r2SCAN meta-GGA predicts that SrLaB12 (space group Fm-3m) has a volume of the unit cell of 578.5 Å³ and a number of formula units Z of 4.
TPSS predicts that Sr2Li2SSeF2 (space group P4mm) has a volume of the unit cell of 147.7 Å³ and a number of atoms in the cell of 8.
MACE-MPA-0+D3(BJ) (machine-learned potential) predicts that YInSe<sub>3</sub> (space group P3m1, trigonal) has a volume of the unit cell (5 atoms) of 143.2 Å³ and a volume per atom of 28.64 Å³.
PET-OMat-S (machine-learned potential) gives CdCN<sub>2</sub> (cadmium cyanamide) (space group I-42d, tetragonal) a volume of the unit cell (32 atoms) of 558.6 Å³.
GGA-PBE gives ReNi<sub>4</sub>Ir<sub>3</sub> (space group P-4m2, tetragonal) a volume of the unit cell (Z = 1) of 101.8 Å³.
DFT-LDA gives Pd<sub>2</sub>SnGe (space group Pmn2<sub>1</sub>, orthorhombic) a volume of the unit cell of 136.0 Å³, a number of formula units Z of 2 and a volume per atom of 16.99 Å³.
r2SCAN meta-GGA gives Cs<sub>2</sub>NaRhCl<sub>6</sub> (space group P-3m1, trigonal) a volume of the unit cell (Z = 1) of 297.3 Å³ and a volume per atom of 29.73 Å³.
r2SCAN+rVV10 predicts that LaSc<sub>3</sub>Te<sub>6</sub> (space group P2<sub>1</sub>/m, monoclinic) has a volume of the unit cell of 599.2 Å³ and a number of atoms in the cell of 20.